Calculated properties

## MoCdInF6 [P312]
HSE06 results
net moment: 0.33 μB/atom

## tetragonal CoCu2SiSe4 [I-42m, No. 121]
PBEsol results
remark: not the ground state
net moment: 0.34 μB/atom

## Cu2MoO5 [P-1]
r2SCAN results
net moment: 0.00 μB/atom

## orthorhombic Cr2OSBr2 [Pmmn, No. 59]
TM results
net moment: 1.00 μB/atom